Calculated properties

When hexagonal close-packed La is calculated with TPSS, the cell volume is 72.63 Å³ and the number of atoms in the cell is 2. We ran DFT-LDA on ZnKCsSiTe₄ in I222, orthorhombic and found that its unit-cell volume is 511.8 Å³ and its number of atoms in the cell is 16. When Ti₆Si₂B in P6̄2m, hexagonal is calculated with r2SCAN meta-GGA, the volume of the conventional unit cell (9 atoms) is 131.2 Å³. We ran DFT-LDA on YFeO3 in R-3c (remark: doubtful) and found that its unit cell volume (hexagonal axes, 30 atoms) is 293.8 Å³. When Rh₂Mo in Immm, orthorhombic is calculated with r2SCAN-L, the cell volume (Z = 2) is 87.12 Å³. We ran r2SCAN meta-GGA on In₂CoLa₆ in C2/m, monoclinic and found that its cell volume V is 572.6 Å³ and its number of formula units Z is 2. When HfZr3Co4Pd4In4 in P-43m is calculated with MACE-MPA-0 (machine-learned potential), the volume of the unit cell is 269.0 Å³, the number of atoms in the cell is 16 and the volume per atom is 16.81 Å³. When Ti₂BiKO₆ in I4mm, tetragonal is calculated with r2SCAN meta-GGA, the cell volume (20 atoms) is 260.4 Å³. When PbO in Cmce, orthorhombic is calculated with vdW-DF-cx (remark: doubtful: this method may have relaxed the cell to another structure than the given one), the unit cell volume is 298.4 Å³ and the number of formula units Z is 8. We ran r2SCAN meta-GGA on LuIn3O6 in R32 and found that its unit cell volume (hexagonal axes, 120 atoms) is 1555 Å³ and its volume per atom is 12.96 Å³. We ran r2SCAN meta-GGA on Cu in Fm3̄m, cubic and found that its unit cell volume is 45.76 Å³ and its number of atoms in the cell is 4. We ran DFT (PBE) on U₃N₂Te₂ in I4/mmm, tetragonal and found that its conventional cell volume is 299.0 Å³, its number of formula units Z is 2 and its volume per atom is 21.36 Å³.